First-principles data

CuAsS2 (Pnma, orthorhombic); r2SCAN+rVV10; layer exfoliation energy: 35.7 meV Å⁻²; energy cost per atom of exfoliating a layer: 95 meV/atom; monolayer E_vac − E_VBM: 4.65 eV; electron affinity (EA) of a single layer: 4.25 eV; layer thickness d (between outermost atomic centres): 5.01 Å
K2MnCl4Br2 (I4/mmm, tetragonal); DFT-LDA; conduction-band effective mass: 0.64 m_0
CeCu2NpO2Se2 (P4mm, tetragonal); HSE; calculated band-gap energy: 1.87 eV
NaUF5 (P2_1/c, monoclinic); r2SCAN+U; energy above hull (E_hull): 117 meV/atom; mass per unit volume: 4.39 g/cm³ [expt.: NaUF5 (rhombohedral, R-3): density = 5.81 g/cm³ (X-ray diffraction)]
C2H12O4S (P2_1/c, monoclinic); r2SCAN+rVV10; energy above hull (E_hull): 80 meV/atom; E_coh per atom: 3.71 eV per atom; mass per unit volume: 1.37 g/cm³
Cs3ZnH5 (I4/mcm, tetragonal), V(Cs), site 8h at 0.18 0.68 0; r2SCAN with HSE06 band edges (remark: further charges may be stable); zero-phonon line (ZPL) for electron capture at q = 0: 3.08 eV; lattice reorganization energy λ (e⁻ capture, initial q = 0): 0.43 eV; average phonon energy for electron capture in charge state 0: 67 meV; classical barrier for nonradiative electron capture in the 0 charge state: 4.10 eV; luminescence peak if a centre of charge 0 captures an electron radiatively: 2.65 eV; free-to-bound emission linewidth at room temperature (electron capture in charge state 0): 0.43 eV
SrAu2GeS2Se2 (C2, monoclinic); HSE; conduction-band effective mass: 0.33 m_0
Ra3Am2MoO9 (P-3m1, trigonal); r²SCAN; abs(m_spin) on Am (SOC): 4.88 μ_B; abs(m_spin) on Mo (SOC): 0.38 μ_B; total m_s (with SOC): 11.66 μB per formula unit
Ca2Pt3As (R-3m, rhombohedral); r²SCAN; main component V_zz of the EFG tensor at Ca: -1.04 ×10²¹ V/m²; electric field gradient asymmetry η at the calcium nucleus: 0.00; magnitude of the Ca quadrupole coupling constant: 1.03 MHz; highest NQR transition frequency for Ca: 0.220 MHz; main component V_zz of the EFG tensor at As: 10.1 ×10²¹ V/m²; electric field gradient asymmetry η at the arsenic nucleus: 0.00
Ba8Rh3Au2 (C2/m); r²SCAN; average Bader volume per Ba atom: 38.2 Å^3; average Bader volume per Rh atom: 41.4 Å^3; average Bader volume per Au atom: 47.6 Å^3
molybdenum disulphide (P-6m2, hexagonal); r2SCAN and r2SCAN+rVV10; highest polar longitudinal optical phonon frequency: 472 cm-1
HgZnGeS4 (I-4, tetragonal); r²SCAN; main component V_zz of the EFG tensor at Zn: 2.31 ×10²¹ V/m²; electric field gradient asymmetry η at the zinc nucleus: 0.00; magnitude of the Zn quadrupole coupling constant: 6.81 MHz; highest NQR transition frequency for Zn: 2.04 MHz; main component V_zz of the EFG tensor at Ge: 0.54 ×10²¹ V/m²; electric field gradient asymmetry η at the germanium nucleus: 0.00
Y-123 (Y-123); r²SCAN; Ba phonon band center: 110 cm-1; Y phonon band center: 168 cm-1; Cu phonon band center: 220 cm-1; O phonon band center: 351 cm-1
ScIrZn (P-62m, hexagonal); r²SCAN; L* (CIELAB colour): 73; a*: 5; yellowness (b*): -8; C*_ab: 10
chalcopyrite copper aluminum sulfide; r2SCAN+rVV10; shear modulus (isotropic average): 37.8 GPa; effective isotropic Young modulus Y: 99.8 GPa; orientation-averaged Poisson's ratio: 0.318; C11: 121 GPa; C12: 73.4 GPa; C13: 77.1 GPa
ZrSnO4 (Cmmm, orthorhombic); GLLB-SC; calculated E_g,dir − E_g (GLLB-SC): 0.00 eV
YSc4 (I4/m, tetragonal); DFT-LDA (remark: doubtful: it includes the strain energy of another functional's geometry); enthalpy of formation: 0.10 eV per atom
BaMgCu2P2 (P-3m1, trigonal), +0.5% biaxial strain in the (11-20) plane; PET-MAD-S 1.6 (machine-learned potential); wavenumber of the lowest-lying optical phonon at the Brillouin zone centre (negative if imaginary): 85.04 cm-1
cubic CsPbF3 (Pm-3m), holes; r2SCAN + SOC; S at carrier concentration 1e+18 cm⁻³ and T = 600 K: 449 μV K⁻¹; S at carrier concentration 1e+19 cm⁻³ and T = 600 K: 256 μV K⁻¹; S at carrier concentration 1e+20 cm⁻³ and T = 600 K: 97 μV K⁻¹
ordered Ba1.5Ca0.5Si (Ibam, orthorhombic); r2SCAN shifted to the HSE06 gap; calculated optical absorption onset relative to E_g: 0.05 eV; lowest photon energy with direct absorption coefficient α_dir ≥ 10 μm⁻¹: 1.49 eV; coefficient of direct absorption for 589 nm light: 49 per μm; theoretical maximum power conversion efficiency of a 0.5 μm thick solar cell from direct absorption: 6.5 %
Fm-3m Pt(111) on C2/m HgCdO2(11-1); r2SCAN+rVV10 (remark: this method failed a lab check: work of separation); W_sep: 1.57 J/m²
La2TeF4 (R-3m, rhombohedral); HSE; calculated band-gap energy: 3.22 eV
(101) tetragonal sodium thiophosphate surface (P-42_1c, tetragonal); r2SCAN+rVV10 (remark: may be polar); surface energy: 0.69 J/m²
Fe2NiAl3 (P4/mmm, tetragonal); PBEsol+SOC; magnetic moment per atom: 0.14 μ_B/atom